With DFT-r2SCAN, we obtain for ScRh3Ge (P4/nmm) a mean atomic volume of 15.7 Å³/atom.

With DFT-r2SCAN, we obtain for BaScCuSe<sub>3</sub> (P2<sub>1</sub>/m) an enthalpy of formation of -1.72 eV per atom.

Calculations on the C<sub>O</sub>–P<sub>Si</sub> pair in alpha-quartz SiO<sub>2</sub> (P3<sub>2</sub>21) with DFT-HSE06 (remark: the host may rearrange around C_O–P_Si(+3); C_O–P_Si(+3) may not be converged) yield an E(+3/+1) - E<sub>VBM</sub> of 0.96 eV.

With DFT-r2SCAN, we obtain for Nb<sub>3</sub>Te<sub>2</sub> (P2<sub>1</sub>/m) a stiffness coefficient c<sub>44</sub> of 63.1 GPa, a stiffness coefficient c<sub>55</sub> of 31.1 GPa, a stiffness coefficient c<sub>66</sub> of 43.4 GPa, a stiffness coefficient c<sub>15</sub> of 0.6 GPa, a stiffness coefficient c<sub>25</sub> of -9.8 GPa and a stiffness coefficient c<sub>35</sub> of 5.9 GPa.

Calculations on Ag2PtF6 (P42/mnm) with r2SCAN shifted to the HSE06 gap yield a direct absorption onset at α = 1 μm⁻¹ of 3.56 eV, a calculated absorption onset relative to the band gap of 0.24 eV, a direct absorption onset at α = 10 μm⁻¹ of 3.71 eV, an α<sub>dir</sub>(589 nm) of 0.00 per μm and a theoretical maximum power conversion efficiency of a 0.5 μm thick solar cell from direct absorption of 1.1 %.

With r2SCAN+rVV10, we obtain for Sr<sub>5</sub>OS<sub>4</sub> (I4) a ∂E<sub>g</sub>/∂p of -45.6 meV/GPa, a calculated volumetric deformation potential of the energy gap of 2.49 eV, a calculated rate of change of the minimum vertical gap with the natural logarithm of volume of 2.40 eV and a hydrostatic bulk modulus of 54.5 GPa.

Calculations on Y<sub>2</sub>MgSnO<sub>6</sub> (R3) with r2SCAN shifted to the HSE06 gap yield a static refractive index n(0) of 1.90, a clamped-ion dielectric permittivity ε(∞) of 3.60, a n at 589 nm of 1.93, a birefringence Δn at long wavelengths of 0.041, a Δn at 589 nm of 0.042 and a reciprocal dispersive power of 45.

With r2SCAN with HSE06 band edges, we obtain for the point defect Ce<sub>Zr</sub> in ordered Hf<sub>0.5</sub>Zr<sub>0.5</sub>O<sub>2</sub> (P2<sub>1</sub>) a no-phonon line energy for hole trapping by the defect in charge state -1 of 3.66 eV, a lattice reorganization energy λ (h⁺ capture, initial q = -1) of 0.86 eV, a mean energy of the phonons coupled to hole capture by a centre of charge -1 of 72 meV, a lower limit of the Huang-Rhys parameter for hole capture at q = -1 of 12.0, a classical activation energy for non-radiative capture of a hole by the defect with charge -1 of 2.27 eV and a PL band maximum ħω_max for radiative capture of a VBM hole in charge state -1 of 2.80 eV.

With DFT-r2SCAN, we obtain for SrPdZnGa<sub>2</sub> (I-4m2) a 4p orbital population per Ga atom (occupied states) of 2.7 and a mean energy of the filled gallium 4p states measured from the Fermi level of -2.52 eV.

Calculations on Cd<sub>2</sub>SnO<sub>4</sub> (Pbam) with revPBE yield an enthalpy of formation of -1.17 eV per atom.

Calculations on SrAl<sub>2</sub>O(BO<sub>3</sub>)<sub>2</sub> (R-3c) with DFT-r2SCAN yield a principal component of the electric field gradient at the strontium site of -4.30 ×10²¹ V/m², a Sr quadrupolar asymmetry parameter η<sub>Q</sub> of 0.00, a magnitude of C<sub>Q</sub>(Sr) of 31.7 MHz, a highest-frequency Sr NQR line of 5.28 MHz, a principal component of the electric field gradient at the aluminum site of -3.00 ×10²¹ V/m² and an Al quadrupolar asymmetry parameter η<sub>Q</sub> of 0.00.

Calculations on SrCuAs<sub>2</sub>O<sub>7</sub> (P2<sub>1</sub>/c) with DFT-r2SCAN yield a stiffness coefficient c<sub>11</sub> of 96.9 GPa, a stiffness coefficient c<sub>12</sub> of 47.5 GPa, a stiffness coefficient c<sub>13</sub> of 45.5 GPa, a stiffness coefficient c<sub>22</sub> of 122 GPa, a stiffness coefficient c<sub>23</sub> of 38.5 GPa and a stiffness coefficient c<sub>33</sub> of 104 GPa.